Simulation summary

formula, symmetry, method, average Bader volume of K [Å^3], average Bader volume of Te [Å^3], average Bader volume of Br [Å^3]
monoclinic K2TeBr6, P21/c, r2SCAN+rVV10, 22.1, 19.5, 38.9